Computed values

Formula  Space group  Theory  Total magnetic moment [μB per formula unit]
HfSn$_{2}$O$_{6}$ (hafnium tin oxide)  P2  r²SCAN  0.00
MgZn3TeS3  Cm  r2SCAN+rVV10  0.00
In$_{2}$O$_{3}$ (indium oxide)  P$\bar{3}$  r2SCAN+rVV10  0.00
MgHf2Co3  P4/mmm  r²SCAN  0.00